Simulation summary

HSE06+SOC run on Ba2MgBi2 (space group Ibam) finished: intrinsic electrical conductivity divided by the relaxation time at room temperature = 7.7e-05 ×10¹⁸ per Ω m s, intrinsic electrical conductivity divided by the relaxation time at 600 K = 0.031 ×10¹⁸ per Ω m s, intrinsic electrical conductivity divided by the relaxation time at 900 K = 0.31 ×10¹⁸ per Ω m s
HSE06+SOC run on In3AgP2Te2 (space group P-4m2) finished: undoped conductivity σ along lattice vector a divided by scattering time τ at room temperature = 6.3e-06 ×10¹⁸ per Ω m s, undoped conductivity σ along lattice vector a divided by scattering time τ at 600 K = 0.0081 ×10¹⁸ per Ω m s, undoped conductivity σ along lattice vector a divided by scattering time τ at 900 K = 0.12 ×10¹⁸ per Ω m s, intrinsic σ/τ along c at room temperature = 4.8e-06 ×10¹⁸ per Ω m s, intrinsic σ/τ along c at 600 K = 0.0066 ×10¹⁸ per Ω m s, intrinsic σ/τ along c at 900 K = 0.10 ×10¹⁸ per Ω m s
HSE06+SOC run on ordered Hg0.5Zn0.5Te (space group Pmn21) finished: undoped conductivity σ along lattice vector a divided by scattering time τ at 600 K = 0.0024 ×10¹⁸ per Ω m s, undoped conductivity σ along lattice vector a divided by scattering time τ at 900 K = 0.045 ×10¹⁸ per Ω m s, undoped conductivity σ along lattice vector b divided by scattering time τ at 600 K = 0.0018 ×10¹⁸ per Ω m s, undoped conductivity σ along lattice vector b divided by scattering time τ at 900 K = 0.035 ×10¹⁸ per Ω m s, intrinsic σ/τ along c at 600 K = 0.0018 ×10¹⁸ per Ω m s, intrinsic σ/τ along c at 900 K = 0.037 ×10¹⁸ per Ω m s
r2SCAN+SOC run on CaAs2 (space group P21/m) (remark: The undoped crystal's own electrons and holes change the coefficient by 10 μV/K or more up to 10¹⁹ per cm³ at 300 K, up to 10¹⁹ at 600 K and up to 10²⁰ at 900 K, and the second set's often at heavier doping and lower temperature too. Those values, of which some even have their sign reversed, hang on the overlap, and on giving electrons and holes the same relaxation time. r2SCAN can close a real gap) finished: undoped electrical conductivity normalised by relaxation time τ (third principal axis, 600 K) = 2.3 ×10¹⁸ per Ω m s, undoped electrical conductivity normalised by relaxation time τ (third principal axis, 900 K) = 4.3 ×10¹⁸ per Ω m s
r2SCAN+SOC run on IrTaO4 (space group I41md) (remark: The undoped crystal's own electrons and holes change the coefficient by 10 μV/K or more up to 10¹⁸ per cm³ at 900 K, and the second set's often at heavier doping and lower temperature too. Those values hang on the gap, and on giving electrons and holes the same relaxation time. r2SCAN usually makes a gap too narrow. HSE06 gives these bands a gap of 2.34 eV) finished: intrinsic electrical conductivity divided by the relaxation time at 600 K = 6.4e-05 ×10¹⁸ per Ω m s, intrinsic electrical conductivity divided by the relaxation time at 900 K = 0.0061 ×10¹⁸ per Ω m s
r2SCAN+SOC run on AgSrSeF (space group P4/nmm) finished: intrinsic electrical conductivity divided by the relaxation time at 900 K = 0.00068 ×10¹⁸ per Ω m s
r2SCAN+SOC run on Ca3Ir(CN)3 (space group P63/m) (remark: The undoped crystal's own electrons and holes change the coefficient by 10 μV/K or more up to 10¹⁸ per cm³ at 600 K and up to 10¹⁹ at 900 K, and the second set's often at heavier doping and lower temperature too. Those values, of which some even have their sign reversed, hang on the gap, and on giving electrons and holes the same relaxation time. r2SCAN usually makes a gap too narrow. HSE06 gives these bands a gap of 1.43 eV) finished: intrinsic electrical conductivity divided by the relaxation time at 600 K = 0.0015 ×10¹⁸ per Ω m s, intrinsic electrical conductivity divided by the relaxation time at 900 K = 0.052 ×10¹⁸ per Ω m s
HSE06+SOC run on In2Ba (space group Imma) finished: intrinsic electrical conductivity divided by the relaxation time at room temperature = 95 ×10¹⁸ per Ω m s, intrinsic electrical conductivity divided by the relaxation time at 600 K = 97 ×10¹⁸ per Ω m s, intrinsic electrical conductivity divided by the relaxation time at 900 K = 100 ×10¹⁸ per Ω m s
r2SCAN+SOC run on Pd3CaBa2O6 (space group Fmmm) finished: undoped conductivity σ along lattice vector a divided by scattering time τ at 900 K = 0.00051 ×10¹⁸ per Ω m s, undoped conductivity σ along lattice vector b divided by scattering time τ at 900 K = 0.00022 ×10¹⁸ per Ω m s, intrinsic σ/τ along c at 900 K = 0.00019 ×10¹⁸ per Ω m s
r2SCAN+SOC run on SnCuY3S7 (space group P63) finished: intrinsic electrical conductivity divided by the relaxation time at 900 K = 0.00011 ×10¹⁸ per Ω m s
r2SCAN+SOC run on Ti2ZrN4 (space group Cmcm) (remark: The undoped crystal's own electrons and holes change the coefficient by 10 μV/K or more up to 10²¹ per cm³ at 300 K, up to 10²¹ at 600 K and up to 10²¹ at 900 K, and the second set's often at heavier doping and lower temperature too. Those values hang on the overlap, and on giving electrons and holes the same relaxation time. r2SCAN can close a real gap. HSE06 gives these bands no gap) finished: undoped conductivity σ along lattice vector a divided by scattering time τ at room temperature = 30 ×10¹⁸ per Ω m s, undoped conductivity σ along lattice vector a divided by scattering time τ at 600 K = 32 ×10¹⁸ per Ω m s, undoped conductivity σ along lattice vector a divided by scattering time τ at 900 K = 37 ×10¹⁸ per Ω m s, undoped conductivity σ along lattice vector b divided by scattering time τ at room temperature = 21 ×10¹⁸ per Ω m s, undoped conductivity σ along lattice vector b divided by scattering time τ at 600 K = 23 ×10¹⁸ per Ω m s, undoped conductivity σ along lattice vector b divided by scattering time τ at 900 K = 25 ×10¹⁸ per Ω m s
HSE06+SOC run on Ba2Ca2P2O (space group I4/mmm) finished: undoped conductivity σ along lattice vector a divided by scattering time τ at 600 K = 0.00012 ×10¹⁸ per Ω m s, undoped conductivity σ along lattice vector a divided by scattering time τ at 900 K = 0.0077 ×10¹⁸ per Ω m s, intrinsic σ/τ along c at 600 K = 2e-05 ×10¹⁸ per Ω m s, intrinsic σ/τ along c at 900 K = 0.0012 ×10¹⁸ per Ω m s